Task: estimate the optB88-vdW result for PbFeO3 in Pm-3m.
Answer: cell volume V 57.42 Å³ and number of atoms in the cell 5

Task: estimate the HSE12s result for ZrSiNbN3 in P3m1.
Answer: cell volume V (6 atoms) 58.97 Å³

Task: estimate the r²SCAN result for NaLi2AgSe2 in Ibam.
Answer: cell volume V 518.6 Å³ and number of formula units Z 4

Q: What does GGA-PBEsol give for Mg3ZnS4 in P-6m2?
A: The cell volume V (8 atoms) is 163.0 Å³.

Task: estimate the r²SCAN result for BAs3N in P1.
Answer: cell volume V (50 atoms) 1134 Å³

Q: What does PET-MAD-S 1.6 (machine-learned potential) give for strontium monosulfide in R3m?
A: The cell volume V (hexagonal axes) is 332.5 Å³, the number of atoms in the cell is 12 and the volume per atom is 27.70 Å³.

Q: What does r²SCAN give for IrCoPtAl in P4mm?
A: The cell volume V is 54.20 Å³ and the number of formula units Z is 1.

Q: What does r²SCAN give for Cu3Ru4O12 in Im-3?
A: The cell volume V is 395.6 Å³ and the number of formula units Z is 2.